Simulation summary

At the DFT (r2SCAN) level, Nd4OsIn (No. 216) (remark: 4f moments left out) shows a magnetic moment of 0.00 μB/atom. When Fe0.5Ni0.5 (alloy, Fm-3m) is measured, the saturation moment per atom is 1.56 μB (single crystal, 300 K, disordered, volume magnetization). At the DFT (r2SCAN) level, NiFe (R-3m) shows a magnetic moment of 1.75 μB/atom. According to r²SCAN+U+rVV10, Rb3Ti2Br9 (No. 36) has a magnetic moment of 0.14 μB/atom. According to DFT (r2SCAN), Na2PbPuF8 (No. 47) has a magnetic moment of 0.33 μB/atom. According to r²SCAN+rVV10, pyrite-type manganese ditelluride (No. 205) has a magnetic moment of 0.00 μB/atom. According to SOGGA, Hf2FeNi9 (P4/mmm) has a magnetic moment of 0.41 μB/atom. According to MGGAC, NdCu2BiO2Se2 (P4mm) has a magnetic moment of 0.38 μB/atom. According to DFT (r2SCAN), In2MoO3 (No. 1) has a magnetic moment of 0.00 μB/atom.